DFT results

Formula & Symmetry & Functional & Remark & Result \\
\hline
rock-salt SrSe & Fm$\bar{3}$m, No. 225 & PBE & - & unit-cell volume (Z = 4) 250.2 Å³ \\
Cs2Pt3S4 & Fmmm & r2SCAN & - & unit-cell volume 986.8 Å³; number of atoms in the cell 36; volume per atom 27.41 Å³ \\
Mn-Pt-Al compound MnPt$_2$Al & Cmmm, No. 65 & PET-OMat-S (machine-learned potential) & not the ground state & unit-cell volume (8 atoms) 118.0 Å³ \\
hafnium aluminum oxide (Hf$_3$AlO) & Cmcm, No. 63 & r2SCAN & - & unit-cell volume (Z = 4) 328.2 Å³; volume per atom 16.41 Å³ \\
Ni23P6 & Fm-3m & PBEsol & - & unit-cell volume 1271 Å³; number of atoms in the cell 116 \\
Hf-Zr-Tc compound HfZrTc$_2$ & Fm$\bar{3}$m, No. 225 & r2SCAN & - & unit-cell volume 277.6 Å³; number of formula units Z 4 \\
CoB & Cmcm & PBE & - & unit-cell volume 62.40 Å³; number of formula units Z 4 \\
vanadium oxide (V$_6$O$_{13}$) & Fmmm, No. 69 & r2SCAN & - & unit-cell volume (Z = 4) 859.6 Å³; volume per atom 11.31 Å³ \\
CsCl-type RhAl & - & PBEsol & - & unit-cell volume 26.24 Å³; number of formula units Z 1 \\
Tl$_2$TeBr$_6$ & P4/mnc, No. 128 & PBEsol & - & unit-cell volume (Z = 2) 575.6 Å³ \\
Y4In2O9 & Cm & r2SCAN & - & unit-cell volume 398.9 Å³; number of formula units Z 2 \\
lanthanum yttrium aluminum oxide (LaYAl$_2$O$_6$) & Imm2, No. 44 & r2SCAN & - & unit-cell volume (Z = 2) 211.1 Å³; volume per atom 10.56 Å³ \\
wurtzite ZnO & P6$_3$mc, No. 186 & vdW-DF-cx & - & unit-cell volume 48.27 Å³; number of formula units Z 2 \\
cesium potassium osmium fluoride (CsKOs$_2$F$_{12}$) & R$\bar{3}$m, No. 166 & AM05 & - & unit-cell volume (hexagonal axes) 883.8 Å³; number of formula units Z 3; volume per atom 18.41 Å³ \\
Co-Pt-Ni-Al compound CoPtNi$_3$Al$_5$ & I4mm, No. 107 & r2SCAN & - & unit-cell volume (40 atoms) 487.6 Å³ \\
Th4AmO10 & I4/mmm & r2SCAN & - & unit-cell volume 430.2 Å³; number of formula units Z 2 \\
Hg$_2$TeO$_4$ & P2$_1$/c, No. 14 & r2SCAN+rVV10 & - & unit-cell volume (28 atoms) 465.1 Å³; volume per atom 16.61 Å³ \\
beta-InCl & - & r2SCAN+rVV10 & - & unit-cell volume 244.6 Å³; number of formula units Z 4 \\
Zr$_3$NiAuCuAl$_3$ & P$\bar{6}$, No. 174 & r2SCAN & - & unit-cell volume 152.6 Å³; number of formula units Z 1 \\
lead scandium tantalum sulfide (Pb$_2$ScTaS$_6$) & C2/m, No. 12 & PET-OMat-S (machine-learned potential) & - & unit-cell volume 463.3 Å³; number of formula units Z 2 \\
Sm-Pd-Cd compound SmPdCd & P$\bar{6}$2m, No. 189 & r2SCAN & - & unit-cell volume (Z = 3) 200.2 Å³; volume per atom 22.25 Å³ \\
ThCs2F6 & Fm-3m, #225 & HSE06 & - & unit-cell volume (Z = 4) 941.0 Å³; volume per atom 26.14 Å³ \\
rock-salt CsF & - & PBE+D3 & - & unit-cell volume (8 atoms) 228.9 Å³; volume per atom 28.61 Å³ \\
Na2Cd3Se4 & P-43m & PET-OMat-S (machine-learned potential) & - & unit-cell volume 264.7 Å³; number of formula units Z 1 \\
scheelite SrWO$_4$ & I4$_1$/a, No. 88 & r2SCAN+D4 & - & unit-cell volume 349.9 Å³; number of atoms in the cell 24 \\
lead zirconium titanium oxide (Pb$_2$ZrTiO$_6$) & Pmm2, No. 25 & PBE & - & unit-cell volume 143.0 Å³; number of atoms in the cell 10 \\
Mo3N4 & Pbcm & r2SCAN & - & unit-cell volume (Z = 4) 304.4 Å³; volume per atom 10.87 Å³ \\
Ge$_3$Pb$_4$C$_3$ & R3m, No. 160 & r2SCAN & - & unit-cell volume (hexagonal axes) 657.8 Å³; number of atoms in the cell 30; volume per atom 21.93 Å³ \\
BaCa5Ag6 & Cmmm & r2SCAN & - & unit-cell volume 636.2 Å³; number of atoms in the cell 24 \\
ZnAgGaSe2S & P1 & HSE06 & - & unit-cell volume 280.2 Å³; number of atoms in the cell 12 \\
HfRuIrAl & F-43m & mBEEF & - & unit-cell volume (Z = 4) 237.5 Å³ \\
Na$_2$BaSiSe$_4$ & I$\bar{4}$2m, No. 121 & PBEsol & - & unit-cell volume (Z = 2) 439.8 Å³ \\